First-principles data

r²SCAN run on Ac2S3 (Pnma) finished: crystal density = 6.54 g/cm³, E_hull (compound itself excluded from the hull) = -76 meV/atom, E_coh per atom = 5.72 eV/atom [expt.: Ac2S3 (cubic, I-43d): density 6.75 g/cm³ (298 K)]
r²SCAN run on BiIr₂O₆ (P3̄1m) finished: bulk modulus = 146 GPa
PBEsol run on TiNiAl4 (P-1) finished: ΔE_f = -0.3 eV/atom
r²SCAN run on Ca₂PdPt₃Sn₄ (P4̄m2) finished: average atomic basin volume of calcium from Bader analysis = 15.0 Å³, average atomic basin volume of palladium from Bader analysis = 22.5 Å³, average atomic basin volume of platinum from Bader analysis = 28.2 Å³, average atomic basin volume of tin from Bader analysis = 21.5 Å³
r²SCAN run on In2AlP2As (Cm), at 1 GPa finished: lowest zone-centre optic mode frequency (negative when imaginary) = 45.60 cm-1
r²SCAN run on Fe2Pt9Ga (P4/mmm) finished: C11 = 333 GPa, C12 = 206 GPa, C13 = 201 GPa, C33 = 333 GPa, C44 = 102 GPa, C66 = 114 GPa
PBEsol run on NaRbK2OI2 (I4mm) (remark: without LO-TO splitting) finished: highest-frequency Γ mode without LO–TO splitting = 340 cm-1
HSE06 + spin-orbit coupling run on InGaN (In content 12.5%)/InAlN (In content 18.75%) heterostructure, pseudomorphic on GaN(0001) finished: conduction band step from In₀.₁₂₅Ga₀.₈₇₅N to In₀.₁₈₇₅Al₀.₈₁₂₅N = 0.662 eV, calculated energy gap of In₀.₁₂₅Ga₀.₈₇₅N = 2.75 eV
r²SCAN run on UNi₄Sn (F4̄3m) finished: modulus of the U atomic spin moment with SO coupling = 1.48 μB
HLE17 run on AlWTiHf₂N₅ (Imm2), +2% strain applied along the [010] axis finished: DOS near E_F (about ±0.2 eV) = 0.440 states/eV per atom
r²SCAN run on Zr₄O₅N₂ (P1) finished: shear modulus μ = 113 GPa, Young's modulus (Y) = 291 GPa, Poisson ratio (ν) = 0.28, crystal density = 5.97 g/cm³, hydrostatic bulk modulus = 224 GPa, elastic anisotropy index Aᵁ = 0.32
r²SCAN run on Cr₃RuN (Pm3̄m) finished: lightness (L*) = 83, a* value = 0.00, yellowness (b*) = 7, CIELAB chroma = 7
r2SCAN + spin-orbit coupling run on SrAl₂(PO₄)₂F₂ (P2₁2₁2₁), holes (remark: The holes are so heavy that they may hop rather than move in bands, which the calculation assumes) finished: Seebeck coefficient (1e+18 cm⁻³ doping, 300 K) = 742 μV/K, Seebeck coefficient (1e+19 cm⁻³ doping, 300 K) = 544 μV/K, Seebeck coefficient (1e+20 cm⁻³ doping, 300 K) = 346 μV/K, Seebeck coefficient (1e+21 cm⁻³ doping, 300 K) = 158 μV/K
HISS run on LiK₂BiCl₆ (R3) finished: lowest zone-centre optic mode frequency (negative when imaginary) = 31.55 cm-1
r2SCAN with HSE06 band edges run on RbSmO₂ (R3̄m), Sm self-interstitial (Smᵢ), Δμ at the growth limit of lowest defect ΔH_f (remark: further charges may be stable) finished: formation energy E_f of the defect with charge +3 for a Fermi level at the top of the valence band = -3.87 eV, formation energy E_f of the defect with charge +2 for a Fermi level at the top of the valence band = 0.06 eV, formation energy E_f of the defect with charge +1 for a Fermi level at the top of the valence band = 4.31 eV
PBEsol run on TiMo₂AlC₂ (P6₃/mmc) finished: C33 = 387.1 GPa, C44 = 162.7 GPa, VRH Poisson's ratio = 0.251, polycrystalline longitudinal elastic wave velocity v_l = 7.877 km/s, transverse wave speed c_T in a polycrystalline solid = 4.541 km/s, elastic Debye temperature θ_D = 657.9 K
r²SCAN run on La₂InSi₂ (Pbam) finished: C44 = 64.0 GPa, C55 = 50.0 GPa, C66 = 35.9 GPa
PBEsol run on MgNiO₂ (Pmmm) finished: transverse wave speed c_T in a polycrystalline solid = 4.520 km/s, elastic Debye temperature θ_D = 719.7 K
r2SCAN+rVV10 run on SbBr4 (P-43m), (311) surface finished: E_surf = 0.1 J/m^2
r2SCAN+rVV10 run on amorphous B45Si32P23 oxide (remark: a learned potential made the glass; the cells have voids) finished: volumetric mass density = 2.19 g/cm³
r²SCAN run on Ba6Y2W3O18 (R-3m) finished: ω_max = 851 cm-1, arithmetic mean of the phonon frequencies = 299 cm-1, Debye temperature Θ_D based on the mean phonon frequency ⟨ω⟩ = 574 K, maximum phonon gap = 85 cm-1, E_ZPE = 55.7 meV/atom, specific heat at constant volume at 298 K = 0.319 J/(g K)
r²SCAN run on MoFe₄Al₃ (P4/mmm) (remark: metallic, and in good metals electrons carry most of the heat) finished: K/G = 1.76, v_l = 6.08 km/s, shear sound velocity = 3.46 km/s, Debye velocity = 3.85 km/s, Debye temperature T_D = 489 K, minimal lattice thermal conductivity (k_min) = 1.3 W/m·K
r2SCAN+rVV10 run on CsZnPuSe₃ (Cmcm) finished: electron band mass = 4.30 mₑ
r2SCAN+rVV10 run on SrSnTe₂ (R3̄m) finished: root-mean-square displacement of strontium along the c axis at 298 K = 0.115 angstrom, rms displacement of Sr perpendicular to c at 298 K = 0.110 angstrom, root-mean-square displacement of tin along the c axis at 298 K = 0.135 angstrom, rms displacement of Sn perpendicular to c at 298 K = 0.139 angstrom, root-mean-square displacement of tellurium along the c axis at 298 K = 0.106 angstrom, rms displacement of Te perpendicular to c at 298 K = 0.111 angstrom
r²SCAN run on Sr3Be4Si4B4O21 (P21) finished: magnetic moment per atom = 0.0 μ_B/atom
r2SCAN+rVV10 run on amorphous 63.2SiO₂·17P₂O₅·19.9BaO (remark: a learned potential made the glass) finished: Cahill minimum lattice thermal conductivity at 300 K = 0.84 W/m·K, high-temperature amorphous limit of thermal conductivity (Cahill–Pohl) = 0.91 W/m·K, compressional wave velocity = 4.59 km/s, shear wave velocity = 2.67 km/s
r2SCAN+rVV10 run on Cd2PbSiAs4 (I-4) finished: ΔE_f = -0.1 eV/atom
r²SCAN run on Y₆Au₅Zn (Cmmm) finished: ρ × λ (worst axis) = 18.2 ×10⁻¹⁶ Ω m²
r2SCAN0 run on SrPrIO₆ (P3̄1c) finished: V/N = 16 A^3/atom
r²SCAN run on Ga₄Al₄Zr₃₂CN₂₄ (P6̄m2), without spin polarization finished: crystal density = 6.66 g/cm³, E_coh per atom = 6.63 eV/atom, Fermi-level density of states = 0.224 per eV per atom
r²SCAN run on In₂GaAl₂P₅ (I4̄m2) finished: ΔE_f = -0.5 eV/atom
r²SCAN run on MgHgTe₂ (P3m1), P = 4 GPa (remark: without LO-TO splitting) finished: highest-frequency Γ mode without LO–TO splitting = 279 cm-1